Compound & Space group & System & Functional & Remark & Result \\
\hline
alpha-LiAlH4 & #14 & CB electrons & HSE06+SOC & - & highest power factor over relaxation time (with a coefficient of at least 100 microvolt per K, 300 K) 12 ×10¹⁰ W/(m K² s) \\
(010)-oriented orthorhombic Mg3MnCo4Ni surface & #74 & - & RPBE & - & adsorption energy of whole N2 in RPBE -0.47 eV \\
orthorhombic ZrO2 & #29 & substitutional germanium on the zirconium site (Ge_Zr) & r2SCAN with HSE06 band edges & - & transition level above valence band (+1/0) 0.89 eV; transition level below conduction band (+1/0) 4.61 eV; transition level above valence band (0/-2) 3.81 eV; transition level below conduction band (0/-2) 1.69 eV \\
Hf3Zr2Ni2 & Cmmm & - & DFT-r2SCAN & - & volume 19.1 Å³/atom \\
orthorhombic MgV2O2(BO3) & #55 & - & r2SCAN+U shifted to the HSE06 gap & - & calculated onset above band gap 0.05 eV; onset of direct absorption at 10 per μm 1.31 eV; direct absorption at 589 nm 9.0 per μm; efficiency of an ideal solar cell 0.5 μm thick by direct absorption 27.1 % \\
Ag3PO4 & I-42m & electrons & r2SCAN+SOC & The undoped crystal's own electrons and holes change the coefficient by 10 μV/K or more up to 10¹⁸ per cm³ at 600 K and up to 10¹⁹ at 900 K, and the second set's often at heavier doping and lower temperature too. Those values hang on the gap, and on giving electrons and holes the same relaxation time. r2SCAN usually makes a gap too narrow. HSE06 gives these bands a gap of 1.64 eV & Seebeck coefficient at 600 K (doping 1e+18 per cm³) -274 μV/K; Seebeck coefficient at 600 K (doping 1e+19 per cm³) -264 μV/K; Seebeck coefficient at 600 K (doping 1e+20 per cm³) -106 μV/K \\
tetragonal Sc4FeCu & #123 & - & DFT-r2SCAN & - & resistivity times mean free path along worst axis 51.3 ×10⁻¹⁶ Ω m² \\
amorphous GeO2 & - & substitutional chlorine on the oxygen site (Cl_O) & DFT-HSE06 & this method failed its lab check; a learned potential made the glass; the carrier often lies away from the defect & standard deviation over sites of the transition level above valence band (+1/0) 0.26 eV; standard deviation over sites of the transition level above valence band (0/-1) 0.25 eV; standard deviation over sites of the transition level above valence band (+1/-1) 0.20 eV \\
TlAg2InBr6 & R3 & - & DFT-HSE06 & - & calculated band gap 2.67 eV \\
tetragonal AmCdBi2 & #139 & - & r2SCAN+rVV10 & - & plasma frequency 2.87 eV; rms Fermi velocity 4.60 ×10⁵ m/s; resistivity times mean free path 33.2 ×10⁻¹⁶ Ω m²; lowest plasma frequency 1.28 eV; highest plasma frequency 3.39 eV; resistivity times mean free path along best axis 25.2 ×10⁻¹⁶ Ω m² \\
ferroelectric BaAl2O4 & - & interstitial beryllium atom (Be_i) & r2SCAN, against HSE06's band edges & - & defect's donor level, below the conduction-band bottom 0.66 eV; defect's deepest level, from the nearer band edge 0.66 eV \\
tetragonal La3AgAl2 & #123 & - & DFT-r2SCAN & - & volume 27.7 Å³/atom \\
Nb3Ru4Ag & I4/mmm & on the lattice of Nb3Ru4Cu & DFT-r2SCAN & - & density of states within about 0.2 eV of the Fermi level 0.333 states/eV per atom \\
ScAlPAs & P-4m2 & - & MGGAC & - & calculated band gap 1.67 eV \\
TiMo5RuAg & Pmm2 & - & HSE03 & - & calculated band gap 0.00 eV \\
tetragonal TaIr4Al3 & #123 & iridium-193 Mössbauer spectra & DFT-r2SCAN & - & mean isomer shift against Ir metal -0.02 mm/s \\